DFT results

Within GGA-PBEsol, triclinic InAl<sub>5</sub>As<sub>3</sub>P<sub>3</sub> [P1, No. 1] is found to have a volume of the unit cell of 268.6 Å³ and a number of atoms in the cell of 12.
AgAuIn8 [C222] was studied in r²SCAN, where its volume of the unit cell equals 501.5 Å³ and its number of formula units Z equals 2.
Within r²SCAN+U, orthorhombic NiMgSiO<sub>4</sub> [Imma, No. 74] is found to have a volume of the unit cell of 261.5 Å³ and a number of formula units Z of 4.
tetragonal RuMg<sub>2</sub>Sr<sub>3</sub>O<sub>3</sub> [P4/nmm, No. 129] was studied in r²SCAN, where its volume of the unit cell (18 atoms) equals 306.0 Å³ and its volume per atom equals 17.00 Å³.